stannite copper manganese tin sulfide (I4̄2m) by GGA-PBEsol -> unit cell volume (Z = 2) 315.2 Å³, volume per atom 19.70 Å³
olivine-type Mg₂SnS₄ by r2SCAN+rVV10 -> unit cell volume 602.0 Å³, number of formula units Z 4
LaYO₂(O₂) (Cm) by r²SCAN -> volume of the unit cell 170.2 Å³, number of formula units Z 2
Pd₅Tl (Cmmm) by HSE06 -> cell volume V 191.6 Å³, number of formula units Z 2